{"formula": "strontium chromium tantalum oxide Sr2CrTaO6", "sg": "#87", "xc": "r²SCANh", "remark": "not the ground state", "strong optical absorption onset E_onset at 10 μm⁻¹ [eV]": 5.242, "R(589 nm) [%]": 13.04, "RI at 589 nm": 2.131, "imaginary refractive index (589 nm)": 0.000, "RI at 193 nm": 2.684, "imaginary refractive index (193 nm)": 0.570}
{"formula": "indium sulfide In2S3", "sg": "#166", "xc": "rev-vdW-DF2", "strong optical absorption onset E_onset at 10 μm⁻¹ [eV]": 2.261, "R(589 nm) [%]": 29.85, "RI at 589 nm": 3.373, "imaginary refractive index (589 nm)": 0.334, "RI at 193 nm": 1.563, "imaginary refractive index (193 nm)": 1.744, "measured": "In2S3 (γ, P-3m1): refractive index 3.06 (300 K, As-doped)"}
{"formula": "As3 Be2 Bi1 Si2", "sg": "#5", "xc": "TPSS", "strong optical absorption onset E_onset at 10 μm⁻¹ [eV]": 1.952, "R(589 nm) [%]": 42.98, "RI at 589 nm": 4.676, "imaginary refractive index (589 nm)": 0.765, "RI at 193 nm": 1.271, "imaginary refractive index (193 nm)": 2.642}
{"formula": "Bi1 O2 P1 Sr5", "sg": "#8", "xc": "PBEsol", "strong optical absorption onset E_onset at 10 μm⁻¹ [eV]": 1.832, "R(589 nm) [%]": 35.52, "RI at 589 nm": 3.620, "imaginary refractive index (589 nm)": 1.055, "RI at 193 nm": 1.366, "imaginary refractive index (193 nm)": 1.405}
{"formula": "MnMoO4", "sg": "P4/nbm", "xc": "PBEsol", "remark": "not the ground state", "strong optical absorption onset E_onset at 10 μm⁻¹ [eV]": 1.171, "R(589 nm) [%]": 30.09, "RI at 589 nm": 2.975, "imaginary refractive index (589 nm)": 1.105, "RI at 193 nm": 2.062, "imaginary refractive index (193 nm)": 1.460, "measured": "MnMoO4 (C2/m): refractive index 2.11 (mean index, strongly birefringent)"}
{"formula": "O3 Pd1 Te1", "sg": "#11", "xc": "evGW0@PBEsol", "strong optical absorption onset E_onset at 10 μm⁻¹ [eV]": 2.870, "R(589 nm) [%]": 19.20, "RI at 589 nm": 2.559, "imaginary refractive index (589 nm)": 0.027, "RI at 193 nm": 2.177, "imaginary refractive index (193 nm)": 1.258}
{"formula": "S", "sg": "#63", "xc": "r²SCAN+D3(BJ)", "strong optical absorption onset E_onset at 10 μm⁻¹ [eV]": 1.744, "R(589 nm) [%]": 34.27, "RI at 589 nm": 3.639, "imaginary refractive index (589 nm)": 0.790, "RI at 193 nm": 1.883, "imaginary refractive index (193 nm)": 0.548, "measured": "S (Fddd): refractive index 2.038 (native sulphur)"}
{"formula": "indium fluoride In2F3", "sg": "#12", "xc": "HSE06", "strong optical absorption onset E_onset at 10 μm⁻¹ [eV]": 2.924, "R(589 nm) [%]": 14.47, "RI at 589 nm": 2.228, "imaginary refractive index (589 nm)": 0.000, "RI at 193 nm": 1.012, "imaginary refractive index (193 nm)": 0.918}
{"formula": "Sr2ZrO2Te2", "sg": "I4/mmm", "xc": "HSE06", "strong optical absorption onset E_onset at 10 μm⁻¹ [eV]": 2.600, "R(589 nm) [%]": 24.16, "RI at 589 nm": 2.901, "imaginary refractive index (589 nm)": 0.286, "RI at 193 nm": 2.678, "imaginary refractive index (193 nm)": 1.363}
{"formula": "ordered Sn0.5Ge0.5Bi2Se4", "sg": "#160", "xc": "PBEsol", "strong optical absorption onset E_onset at 10 μm⁻¹ [eV]": 0.898, "R(589 nm) [%]": 44.07, "RI at 589 nm": 4.082, "imaginary refractive index (589 nm)": 1.835, "RI at 193 nm": 0.877, "imaginary refractive index (193 nm)": 1.815}
{"formula": "Al2S2Te", "sg": "I41md", "xc": "HSE06", "strong optical absorption onset E_onset at 10 μm⁻¹ [eV]": 3.835, "R(589 nm) [%]": 16.84, "RI at 589 nm": 2.392, "imaginary refractive index (589 nm)": 0.000, "RI at 193 nm": 2.765, "imaginary refractive index (193 nm)": 1.761}
{"formula": "lanthanum silver oxide LaAgO3", "sg": "#40", "xc": "HSE06", "strong optical absorption onset E_onset at 10 μm⁻¹ [eV]": 2.998, "R(589 nm) [%]": 19.48, "RI at 589 nm": 2.580, "imaginary refractive index (589 nm)": 0.000, "RI at 193 nm": 1.788, "imaginary refractive index (193 nm)": 0.191}
{"formula": "HfZrSn2S8", "sg": "P2/m", "xc": "r²SCAN+D3(BJ)", "strong optical absorption onset E_onset at 10 μm⁻¹ [eV]": 2.046, "R(589 nm) [%]": 31.91, "RI at 589 nm": 3.495, "imaginary refractive index (589 nm)": 0.570, "RI at 193 nm": 2.594, "imaginary refractive index (193 nm)": 2.191}
{"formula": "magnesium tin sulfide MgSnS2", "sg": "#129", "xc": "SOGGA", "remark": "doubtful", "strong optical absorption onset E_onset at 10 μm⁻¹ [eV]": 1.377, "imaginary refractive index (589 nm)": 1.050}
{"formula": "indium gallium aluminum arsenide In2Ga2Al3As7", "sg": "#160", "xc": "HSE06", "strong optical absorption onset E_onset at 10 μm⁻¹ [eV]": 2.558, "R(589 nm) [%]": 32.73, "RI at 589 nm": 3.662, "imaginary refractive index (589 nm)": 0.204, "RI at 193 nm": 1.719, "imaginary refractive index (193 nm)": 2.929}
{"formula": "Co1 P1 S1", "sg": "#14", "xc": "PBEsol", "strong optical absorption onset E_onset at 10 μm⁻¹ [eV]": 1.356, "R(589 nm) [%]": 48.86, "RI at 589 nm": 5.012, "imaginary refractive index (589 nm)": 1.749, "RI at 193 nm": 1.655, "imaginary refractive index (193 nm)": 2.151}